Calculated properties

calcium titanium oxide Ca3Ti2O7 (space group Imm2, No. 44) | DFT (r2SCAN) | hydrostatic bulk modulus 128 GPa
pyrochlore indium disilicate | DFT (r2SCAN) | highest phonon frequency 897 cm-1 | mean phonon frequency 450 cm-1 | Debye temperature of the mean phonon frequency 864 K | widest phonon gap 8 cm-1 | zero point energy 83.7 meV/atom | isochoric specific heat at 298 K 0.463 J/(g K)
intermetallic ScMnCu4Ga2 (space group P4/mmm, No. 123) | DFT (r2SCAN) | plasma frequency 4.84 eV | rms Fermi velocity 6.61 ×10⁵ m/s | resistivity times mean free path 14.6 ×10⁻¹⁶ Ω m² | lowest plasma frequency 4.40 eV | highest plasma frequency 5.04 eV | resistivity times mean free path along best axis 13.6 ×10⁻¹⁶ Ω m²
rubidium scandium silver chloride Rb2ScAgCl6 (space group Fm-3m, No. 225) | DFT-PBEsol | calculated band gap 3.09 eV
intermetallic Pd5Cu2Ga (space group Pbam, No. 55) | DFT (r2SCAN) | colour CIELAB (L*) 81 | colour CIELAB (a*) 1 | colour CIELAB (b*) 4 | colour CIELAB (C*) 4
TaCsB2O6 (space group Pmn2_1, No. 31), substitutional tungsten impurity at the tantalum site | hybrid DFT (HSE06) | transition level above valence band (+1/0) 3.77 eV | transition level below conduction band (+1/0) 1.16 eV | transition level above valence band (0/-1) 4.10 eV | transition level below conduction band (0/-1) 0.83 eV
In2TeS2 (space group I4_1md, No. 109) | DFT (r2SCAN) | refractive indices for light polarised (across c) 2.372 | refractive indices for light polarised (along c) 2.311
a-Si0.76Ta0.17Y0.07O2.05 | a learned potential | density 3.205 g/cm³ | number density 64.581 atoms/nm³ | mean coordination of the cations 4.332